Computed values

r²SCAN predicts that MgS (magnesium monosulfide) (P63mc) has a unit cell volume (8 atoms) of 181.5 Å³.

SevenNet-0 (machine-learned potential) gives CsRb3TeSe (I212121) a unit cell volume of 1215 Å³ and a number of formula units Z of 4.

r²SCAN gives the Zr-Ti-Sn compound ZrTi6Sn4 (R-3m) a volume of the unit cell (hexagonal axes, 33 atoms) of 636.1 Å³.

r2SCAN+rVV10 gives Sn3S (Pmm2) a conventional cell volume (4 atoms) of 106.3 Å³ and a volume per atom of 26.59 Å³.

SevenNet-l3i5 (machine-learned potential) predicts that GeSnO3 (Amm2) has a volume of the unit cell of 140.6 Å³ and a number of formula units Z of 2.

r2SCAN+rVV10 gives Hf3C2As (P63/mmc) a unit cell volume (12 atoms) of 174.6 Å³.

r2SCAN+rVV10 predicts that 3R-calcium disilicide has a volume of the conventional unit cell (hexagonal axes) of 200.2 Å³ and a number of atoms in the cell of 9.

PET-MAD-S 1.6+D3(BJ) (machine-learned potential) gives gray selenium (Se) (remark: doubtful: it relaxed to a cell whose proportions differ from the given one's by over 8%) a unit cell volume (3 atoms) of 82.74 Å³ and a volume per atom of 27.58 Å³.

r²SCAN predicts that the V-Al compound V2Al3 (P4/m) has a unit cell volume of 142.5 Å³ and a number of atoms in the cell of 10.

GGA-PBEsol gives hafnium zirconium titanium silicide (Hf2ZrTiSi4) (Pm) a conventional cell volume of 130.7 Å³ and a number of atoms in the cell of 8.

r²SCAN gives the Pt-Al compound Pt2Al (P-62m) a cell volume of 135.5 Å³ and a number of atoms in the cell of 9.

r²SCAN predicts that technetium silicide (TcSi) (Pm-3m) has a volume of the conventional unit cell of 25.60 Å³, a number of atoms in the cell of 2 and a volume per atom of 12.80 Å³.